Task: estimate the r²SCAN+rVV10 shifted to the HSE06 gap result for BaCaSe2 (barium calcium selenide) [P4/nmm, No. 129].
Answer: calculated onset–gap separation (E_onset − E_gap) 0.26 eV, direct-transition absorption onset at α = 10 × 10⁴ cm⁻¹ 3.51 eV, coefficient of direct absorption for 589 nm light 0.00 per μm and theoretical maximum power conversion efficiency of a 0.5 μm thick solar cell from direct absorption 4.7 %

Q: What does r²SCAN shifted to the HSE06 gap give for LiYb2OsO6 (lithium ytterbium osmium oxide) [P21/c, No. 14]?
A: The calculated onset–gap separation (E_onset − E_gap) is 0.15 eV, the direct-transition absorption onset at α = 10 × 10⁴ cm⁻¹ is 2.61 eV, the coefficient of direct absorption for 589 nm light is 0.00 per μm and the theoretical maximum power conversion efficiency of a 0.5 μm thick solar cell from direct absorption is 9.5 %.

Task: estimate the r²SCAN+U shifted to the HSE06 gap result for PuVF6 [P-1].
Answer: calculated onset–gap separation (E_onset − E_gap) 0.05 eV, direct-transition absorption onset at α = 10 × 10⁴ cm⁻¹ 3.37 eV, coefficient of direct absorption for 589 nm light 0.00 per μm and theoretical maximum power conversion efficiency of a 0.5 μm thick solar cell from direct absorption 5.8 %

Task: estimate the r²SCAN shifted to the HSE06 gap result for NaCa3IrO6 [R-3c].
Answer: calculated onset–gap separation (E_onset − E_gap) 0.01 eV, direct-transition absorption onset at α = 10 × 10⁴ cm⁻¹ 1.42 eV and theoretical maximum power conversion efficiency of a 0.5 μm thick solar cell from direct absorption 30.4 %

Q: What does r²SCAN+rVV10 shifted to the HSE06 gap give for defect stannite In2CdTe4?
A: The calculated onset–gap separation (E_onset − E_gap) is 0.09 eV, the direct-transition absorption onset at α = 10 × 10⁴ cm⁻¹ is 2.41 eV, the coefficient of direct absorption for 589 nm light is 5.3 per μm and the theoretical maximum power conversion efficiency of a 0.5 μm thick solar cell from direct absorption is 29.8 %.

Task: estimate the r²SCAN shifted to the HSE06 gap result for BaCuTiSe3 [Cmcm].
Answer: calculated onset–gap separation (E_onset − E_gap) 0.35 eV, direct-transition absorption onset at α = 10 × 10⁴ cm⁻¹ 2.12 eV, coefficient of direct absorption for 589 nm light 9.0 per μm and theoretical maximum power conversion efficiency of a 0.5 μm thick solar cell from direct absorption 21.5 %

Task: estimate the r²SCAN+rVV10 shifted to the HSE06 gap result for BiSr2BaNa3Sb2 [Amm2, No. 38].
Answer: calculated onset–gap separation (E_onset − E_gap) 0.26 eV, direct-transition absorption onset at α = 10 × 10⁴ cm⁻¹ 2.05 eV, coefficient of direct absorption for 589 nm light 11 per μm and theoretical maximum power conversion efficiency of a 0.5 μm thick solar cell from direct absorption 27.2 %

Task: estimate the r²SCAN shifted to the HSE06 gap + SOC result for YNaAt4 [P2/m, No. 10].
Answer: calculated onset–gap separation (E_onset − E_gap) 0.17 eV, direct-transition absorption onset at α = 10 × 10⁴ cm⁻¹ 3.19 eV, coefficient of direct absorption for 589 nm light 1.2 per μm and theoretical maximum power conversion efficiency of a 0.5 μm thick solar cell from direct absorption 17.1 %

Task: estimate the r²SCAN+rVV10 shifted to the HSE06 gap result for BaP2 (barium phosphide) [P21/c, No. 14].
Answer: calculated onset–gap separation (E_onset − E_gap) 0.38 eV, direct-transition absorption onset at α = 10 × 10⁴ cm⁻¹ 1.99 eV, coefficient of direct absorption for 589 nm light 16 per μm and theoretical maximum power conversion efficiency of a 0.5 μm thick solar cell from direct absorption 25.5 %

Task: estimate the r²SCAN+rVV10 shifted to the HSE06 gap result for Ag2ScGaSe4 (silver scandium gallium selenide) [I-4, No. 82].
Answer: calculated onset–gap separation (E_onset − E_gap) 0.12 eV, direct-transition absorption onset at α = 10 × 10⁴ cm⁻¹ 2.89 eV, coefficient of direct absorption for 589 nm light 0.00 per μm and theoretical maximum power conversion efficiency of a 0.5 μm thick solar cell from direct absorption 10.3 %

Q: What does r²SCAN shifted to the HSE06 gap give for SrSmCuS3 (strontium samarium copper sulfide) [Pnma, No. 62] (remark: 4f levels left out)?
A: The calculated onset–gap separation (E_onset − E_gap) is 0.57 eV, the direct-transition absorption onset at α = 10 × 10⁴ cm⁻¹ is 3.83 eV, the coefficient of direct absorption for 589 nm light is 0.00 per μm and the theoretical maximum power conversion efficiency of a 0.5 μm thick solar cell from direct absorption is 7.4 %.

Q: What does r²SCAN shifted to the HSE06 gap give for Gd3AgO6 [P-1]?
A: The calculated onset–gap separation (E_onset − E_gap) is 0.29 eV, the direct-transition absorption onset at α = 10 × 10⁴ cm⁻¹ is 2.93 eV, the coefficient of direct absorption for 589 nm light is 0.00 per μm and the theoretical maximum power conversion efficiency of a 0.5 μm thick solar cell from direct absorption is 9.2 %.

Q: What does r²SCAN shifted to the HSE06 gap give for Ca3AgO4 (calcium silver oxide) [Cmmm, No. 65]?
A: The calculated onset–gap separation (E_onset − E_gap) is 0.13 eV, the direct-transition absorption onset at α = 10 × 10⁴ cm⁻¹ is 1.52 eV, the coefficient of direct absorption for 589 nm light is 27 per μm and the theoretical maximum power conversion efficiency of a 0.5 μm thick solar cell from direct absorption is 28.7 %.

Task: estimate the r²SCAN+U shifted to the HSE06 gap result for CrV5O12 (chromium vanadium oxide) [C2, No. 5].
Answer: calculated onset–gap separation (E_onset − E_gap) 0.11 eV, direct-transition absorption onset at α = 10 × 10⁴ cm⁻¹ 2.48 eV, coefficient of direct absorption for 589 nm light 0.00 per μm and theoretical maximum power conversion efficiency of a 0.5 μm thick solar cell from direct absorption 17.8 %

Q: What does r²SCAN+rVV10 shifted to the HSE06 gap give for NaAgTiCl6 (sodium silver titanium chloride) [P312, No. 149]?
A: The calculated onset–gap separation (E_onset − E_gap) is 0.10 eV, the direct-transition absorption onset at α = 10 × 10⁴ cm⁻¹ is 2.42 eV, the coefficient of direct absorption for 589 nm light is 0.00 per μm and the theoretical maximum power conversion efficiency of a 0.5 μm thick solar cell from direct absorption is 11.7 %.

Q: What does r²SCAN shifted to the HSE06 gap give for TlCr3V2S8 (thallium chromium vanadium sulfide) [Cm, No. 8]?
A: The calculated onset–gap separation (E_onset − E_gap) is 0.13 eV, the direct-transition absorption onset at α = 10 × 10⁴ cm⁻¹ is 2.09 eV, the coefficient of direct absorption for 589 nm light is 11 per μm and the theoretical maximum power conversion efficiency of a 0.5 μm thick solar cell from direct absorption is 24.6 %.

Q: What does r²SCAN+rVV10 shifted to the HSE06 gap give for Ta3SeBr7 [P3m1, No. 156]?
A: The calculated onset–gap separation (E_onset − E_gap) is 0.00 eV, the direct-transition absorption onset at α = 10 × 10⁴ cm⁻¹ is 1.88 eV, the coefficient of direct absorption for 589 nm light is 4.6 per μm and the theoretical maximum power conversion efficiency of a 0.5 μm thick solar cell from direct absorption is 29.5 %.

Q: What does r²SCAN shifted to the HSE06 gap give for CaLa2RuO6 (calcium lanthanum ruthenium oxide) [P21/c, No. 14]?
A: The calculated onset–gap separation (E_onset − E_gap) is 0.04 eV, the direct-transition absorption onset at α = 10 × 10⁴ cm⁻¹ is 2.05 eV, the coefficient of direct absorption for 589 nm light is 21 per μm and the theoretical maximum power conversion efficiency of a 0.5 μm thick solar cell from direct absorption is 10.7 %.

Task: estimate the r²SCAN+rVV10 shifted to the HSE06 gap result for Cs2K3CuSb2 (cesium potassium copper antimonide) [R-3m, No. 166].
Answer: calculated onset–gap separation (E_onset − E_gap) 0.42 eV, direct-transition absorption onset at α = 10 × 10⁴ cm⁻¹ 2.29 eV, coefficient of direct absorption for 589 nm light 0.49 per μm and theoretical maximum power conversion efficiency of a 0.5 μm thick solar cell from direct absorption 16.4 %

Q: What does r²SCAN+rVV10 shifted to the HSE06 gap give for InVTe3 [P21/m]?
A: The calculated onset–gap separation (E_onset − E_gap) is 0.20 eV, the direct-transition absorption onset at α = 10 × 10⁴ cm⁻¹ is 1.36 eV, the coefficient of direct absorption for 589 nm light is 25 per μm and the theoretical maximum power conversion efficiency of a 0.5 μm thick solar cell from direct absorption is 20.7 %.

Q: What does r²SCAN+U shifted to the HSE06 gap give for Li3V2H2P4O16 [P1, No. 1]?
A: The calculated onset–gap separation (E_onset − E_gap) is 0.10 eV, the direct-transition absorption onset at α = 10 × 10⁴ cm⁻¹ is 1.90 eV and the theoretical maximum power conversion efficiency of a 0.5 μm thick solar cell from direct absorption is 13.5 %.

Q: What does r²SCAN shifted to the HSE06 gap give for YCuSe2 (yttrium copper selenide) [P21/c, No. 14]?
A: The calculated onset–gap separation (E_onset − E_gap) is 0.05 eV, the direct-transition absorption onset at α = 10 × 10⁴ cm⁻¹ is 2.52 eV, the coefficient of direct absorption for 589 nm light is 3.4 per μm and the theoretical maximum power conversion efficiency of a 0.5 μm thick solar cell from direct absorption is 25.1 %.

Task: estimate the r²SCAN+rVV10 shifted to the HSE06 gap result for Sn2Cs3Br3Cl4 [Immm, No. 71].
Answer: calculated onset–gap separation (E_onset − E_gap) 0.00 eV, direct-transition absorption onset at α = 10 × 10⁴ cm⁻¹ 2.27 eV, coefficient of direct absorption for 589 nm light 5.6 per μm and theoretical maximum power conversion efficiency of a 0.5 μm thick solar cell from direct absorption 33.2 %

Q: What does r²SCAN+U shifted to the HSE06 gap give for MgMn5CrP6O24 [P1, No. 1]?
A: The calculated onset–gap separation (E_onset − E_gap) is 0.07 eV, the direct-transition absorption onset at α = 10 × 10⁴ cm⁻¹ is 2.78 eV, the coefficient of direct absorption for 589 nm light is 0.00 per μm and the theoretical maximum power conversion efficiency of a 0.5 μm thick solar cell from direct absorption is 11.3 %.